Compound; Space group; Method; Result
Au; -; PBEsol; "unit cell volume 67.88 Å³; number of atoms in the cell 4"
InAl3P4; R3m; r2SCAN; "cell volume (hexagonal axes) 522.5 Å³; number of formula units Z 3"